At the r²SCAN+rVV10 level, monoclinic Ba4PbAt4 (C2/m) shows a shortest Ba–Pb bond length of 3.36 Å and a shortest Ba–At bond length of 3.60 Å.
According to r²SCAN, orthorhombic Ba3Pt2Ga9 (Immm) has a shortest Pt–Ga bond length of 2.53 Å, a NN Ga–Ga separation of 2.67 Å and a shortest Ba–Ga bond length of 3.32 Å.
At the r²SCAN+rVV10 level, orthorhombic TlRhUSe3 (Cmcm) shows a shortest Rh–Se bond length of 2.44 Å, a shortest U–Se bond length of 2.81 Å and a shortest Tl–Se bond length of 3.22 Å.
According to r²SCAN, hexagonal Sc6GaBi2 (P-62m) has a shortest Sc–Ga bond length of 2.77 Å and a shortest Sc–Bi bond length of 3.00 Å.
According to r²SCAN+rVV10, monoclinic (NH4)2CrO4 (C2/m) has a shortest N–H bond length of 1.03 Å and a shortest Cr–O bond length of 1.64 Å.
According to r²SCAN, monoclinic Na4Sn3S8 (C2/c) has a shortest Sn–S bond length of 2.36 Å and a shortest Na–S bond length of 2.75 Å.
According to r²SCAN+rVV10, Ti2VS6 (P-1) has a shortest V–S bond length of 2.27 Å and a shortest Ti–S bond length of 2.30 Å.
According to r²SCAN, orthorhombic LaY2Au6 (Immm) has a NN Au–Au separation of 2.75 Å, a shortest Y–Au bond length of 3.00 Å and a shortest La–Au bond length of 3.05 Å.
At the r²SCAN level, rhombohedral Hf4Co3Ir (R-3m) shows a shortest Hf–Co bond length of 2.72 Å and a shortest Hf–Ir bond length of 2.78 Å.
At the r²SCAN level, Zr6O (P-31m) shows a shortest Zr–O bond length of 2.28 Å.
At the r²SCAN+rVV10 level, orthorhombic GeAs2 (Pbam) shows a shortest Ge–As bond length of 2.43 Å and a NN As–As separation of 2.49 Å.
At the r²SCAN level, tetragonal ScMn4P2 (P4_2/mnm) shows a shortest Mn–P bond length of 2.33 Å and a shortest Sc–P bond length of 2.79 Å.
At the r²SCAN level, Mn2Pd6B (P4/mmm) shows a shortest Pd–B bond length of 2.01 Å and a shortest Mn–Pd bond length of 2.73 Å.
According to r²SCAN+rVV10, trigonal RbLaZnBr6 (P-31c) has a shortest Zn–Br bond length of 2.63 Å, a shortest La–Br bond length of 2.94 Å and a shortest Rb–Br bond length of 3.36 Å.
At the r²SCAN level, tetragonal Ba3Sc2O5F2 (I4/mmm) shows a shortest Sc–O bond length of 2.00 Å, a shortest Sc–F bond length of 2.43 Å and a shortest Ba–O bond length of 2.65 Å.
At the r²SCAN level, tetragonal LaAu2Al2 (P4/nmm) shows a shortest Au–Al bond length of 2.54 Å and a shortest La–Al bond length of 3.40 Å.
According to r²SCAN, monoclinic Ba6CuAg2 (P2_1/c) has a shortest Ba–Cu bond length of 3.11 Å and a shortest Ba–Ag bond length of 3.43 Å.
According to r²SCAN+rVV10, monoclinic C8H9N3S (P2_1) has a shortest H–N bond length of 1.02 Å, a shortest C–H bond length of 1.08 Å, a shortest C–N bond length of 1.30 Å, a NN C–C separation of 1.39 Å and a shortest C–S bond length of 1.74 Å.
According to r²SCAN, SrCu5Al7 (Imm2) has a shortest Cu–Al bond length of 2.52 Å, a NN Cu–Cu separation of 2.54 Å, a NN Al–Al separation of 2.63 Å and a shortest Sr–Al bond length of 3.03 Å.
At the r²SCAN level, hexagonal Rh3Sb (P6_3/mmc) shows a NN Rh–Rh separation of 2.73 Å and a shortest Rh–Sb bond length of 2.77 Å.
According to r²SCAN+U+rVV10, triclinic K2TlTiCl6 (P-1) has a shortest Ti–Cl bond length of 2.39 Å, a shortest Tl–Cl bond length of 3.07 Å and a shortest K–Cl bond length of 3.10 Å.
According to r²SCAN, rhombohedral Sr2Pd3Sn (R-3m) has a shortest Pd–Sn bond length of 2.77 Å and a shortest Sr–Pd bond length of 3.20 Å.
At the r²SCAN+rVV10 level, rhombohedral TlTbTe2 (R-3m) shows a shortest Tb–Te bond length of 3.09 Å and a shortest Tl–Te bond length of 3.43 Å.
According to r²SCAN+U, cubic K4UNb3O12 (Im-3m) has a shortest Nb–O bond length of 1.95 Å, a shortest U–O bond length of 2.12 Å and a shortest K–O bond length of 2.88 Å.